At the LDA level, Cs2SiCl2F4 (space group I4/mmm) shows a unit-cell volume (Z = 2) of 362.0 Å³.

According to r²SCAN, K(IF5)2(HF2) (space group I4/mcm) has a unit-cell volume of 1019 Å³ and a number of atoms in the cell of 64.

According to PET-OMat-S (machine-learned potential), SrCaMg4Pt2 (space group Pm) has a unit-cell volume of 192.6 Å³, a number of formula units Z of 1 and a volume per atom of 24.08 Å³.

At the TPSS level, CsIrS2 (space group R-3m) shows a unit cell volume (hexagonal axes, 12 atoms) of 315.4 Å³.

At the GGA-PBE level, Mg2PtH (space group I4/mcm) shows a conventional cell volume (16 atoms) of 233.0 Å³.

At the SevenNet-0 (machine-learned potential) level, CsInBr3 (space group Imm2) shows a volume of the conventional unit cell of 968.8 Å³ and a number of formula units Z of 4.

According to OFR2, RhSb3 (rhodium triantimonide) (space group Im-3) has a unit cell volume (32 atoms) of 792.0 Å³ and a volume per atom of 24.75 Å³.

At the r²SCAN level, Cr3Cu (space group Cmmm) shows a cell volume V of 91.06 Å³, a number of atoms in the cell of 8 and a volume per atom of 11.38 Å³.

At the PET-MAD-S 1.6 (machine-learned potential) level, Pd4Au3 (space group Immm) shows a cell volume of 225.8 Å³ and a number of formula units Z of 2.

At the PBE+D3(BJ) level, demicheleite-(Br) (bismuth sulfobromide) (space group Pnma) shows a cell volume of 321.7 Å³, a number of formula units Z of 4 and a volume per atom of 26.80 Å³.

At the r²SCAN level, Zr3CuAl3Ge2 (space group P-62m) shows a volume of the unit cell of 153.3 Å³ and a number of atoms in the cell of 9.

At the SCAN+rVV10 level, AgInZrSe3 (space group P21/m) shows a cell volume V (Z = 2) of 299.8 Å³.